Calculated properties

Mg4VO5 [I4/m], temperature: 300 / r2SCAN+U / four-phonon contribution to the total scattering rate of heat-carrying phonons at 300 K (BTE, r2SCAN+U): 5.9 % / MFP above which phonons contribute half of κ_L at 300 K from the Boltzmann transport equation with r²SCAN+U: 72.3 nm / increase in κ_L for isotopically pure versus natural material at 300 K in r2SCAN+U: 5.1 %